First-principles data

formula & space group & theory & result \\
\hline
Cu3AsO2Se2 & C2 & PBEsol & volume of the unit cell 246.5 Å³; number of atoms in the cell 16 \\
SrPt2Zn3 & P6/mmm & r2SCAN & volume of the unit cell 110.1 Å³; number of formula units Z 1; volume per atom 18.35 Å³ \\